Calculated properties

Q: What does HSE06, as a correction to r2SCAN+rVV10 give for a (0001)-oriented surface of LaTh2ON3 (R-3m, rhombohedral)?
A: The surface ionization potential from the HSE06 hybrid functional is 4.01 eV and the depth of the HSE06 conduction band minimum below the vacuum level is 1.74 eV.

Q: What does HSE06, as a correction to r2SCAN give for a (010)-oriented surface of lanthanum magnesium hafnium oxide La2MgHfO6 (P21/c, monoclinic) (against: GaAs) (remark: about 1.1 eV less on a face of like energy)?
A: The surface ionization potential from the HSE06 hybrid functional is 6.99 eV and the depth of the HSE06 conduction band minimum below the vacuum level is 0.81 eV.